Formula, Space group, Method, Result
La2Rh2Li, "P4/mbm, no. 127", RPBE, unit cell volume 239.3 Å³; number of formula units Z 2; volume per atom 23.93 Å³
Cs3BAs2, "C2/c, no. 15", PBEsol+D3(BJ), unit cell volume 845.2 Å³; number of formula units Z 4
Lu3BO6, "Cmc21, no. 36", PBE0, unit cell volume (Z = 4) 462.4 Å³; volume per atom 11.56 Å³
Ti2CoSi2, P4/mbm, HSE06, unit cell volume 134.2 Å³; number of atoms in the cell 10; volume per atom 13.42 Å³
InAl2PAs2, "Imm2, no. 44", GFN1-xTB (tight binding), unit cell volume (12 atoms) 274.2 Å³
Mn5F16, "P-1, no. 2", r2SCAN+U, unit cell volume (Z = 1) 274.1 Å³
Pd3Au3Cu2, Immm, EAM (force field), unit cell volume 238.5 Å³; number of formula units Z 2
chalcopyrite AgGaS2, I-42d, r2SCAN, unit cell volume (16 atoms) 344.3 Å³